Compound & Space group & System & Theory & Result \\
\hline
Ta3Cr2 & I4/mmm & - & r²SCAN & min. optical phonon freq. at Γ (imag. as negative) 49.05 cm⁻¹ \\
NbTa$_{5}$C$_{6}$ & P$\bar{3}$m1, No. 164 & - & PET-OMat-S (machine-learned potential) & min. optical phonon freq. at Γ (imag. as negative) 70.60 cm⁻¹ \\
ordered In$_{0.5}$Al$_{0.5}$P & I$\bar{4}$2d, No. 122 & (001)-plane biaxial strain: -1.5% & LDA & min. optical phonon freq. at Γ (imag. as negative) 79.06 cm⁻¹ \\
Ta$_{2}$Cu$_{2}$Si$_{2}$AsP & P4mm, No. 99 & - & PBEsol & min. optical phonon freq. at Γ (imag. as negative) 70.64 cm⁻¹ \\
WCoSi & F$\bar{4}$3m, No. 216 & - & SevenNet-l3i5 (machine-learned potential) & min. optical phonon freq. at Γ (imag. as negative) 223.2 cm⁻¹ \\
CdSnF$_{6}$ & P312, No. 149 & - & PBEsol & min. optical phonon freq. at Γ (imag. as negative) 80.01 cm⁻¹; one-third of the trace of the high-frequency dielectric tensor 2.403; isotropically averaged refractive index n(λ → ∞) 1.550; n$_{e}$ − n$_{o}$ 0.027 \\
CdPtAl$_{5}$ & P4/mmm, No. 123 & - & PBEsol & min. optical phonon freq. at Γ (imag. as negative) 63.52 cm⁻¹ \\
InGa$_{3}$P$_{3}$As & Amm2, No. 38 & -0.5% [001] uniaxial strain & MACE-MPA-0+D3(BJ) (machine-learned potential) & min. optical phonon freq. at Γ (imag. as negative) 63.73 cm⁻¹ \\
MgZn$_{2}$WN$_{4}$ & I$\bar{4}$2m, No. 121 & - & PET-OMat-S (machine-learned potential) & min. optical phonon freq. at Γ (imag. as negative) 148.8 cm⁻¹ \\
SnSiO4 & Pmmm & - & HISS & min. optical phonon freq. at Γ (imag. as negative) -226.2 cm⁻¹ \\
B4PNSb2 & R3m & - & HSE06 & min. optical phonon freq. at Γ (imag. as negative) -197.5 cm⁻¹ \\
MgBeSbH & P3m1 & - & HSE06 & min. optical phonon freq. at Γ (imag. as negative) 68.35 cm⁻¹ \\
Ag2CuAsO4 & I-4 & - & MACE-MPA-0 (machine-learned potential) & min. optical phonon freq. at Γ (imag. as negative) -35.26 cm⁻¹ \\
SbCl$_{5}$ & P2$_{1}$/c, No. 14 & pressure: 3 GPa & rVV10 & min. optical phonon freq. at Γ (imag. as negative) 35.30 cm⁻¹ \\
MnSeF & P3m1, No. 156 & - & rVV10 & min. optical phonon freq. at Γ (imag. as negative) 133.6 cm⁻¹ \\
infinite-layer SrCuO$_{2}$ & P4/mmm, No. 123 & - & MACE-MPA-0 (machine-learned potential) & min. optical phonon freq. at Γ (imag. as negative) 134.0 cm⁻¹ \\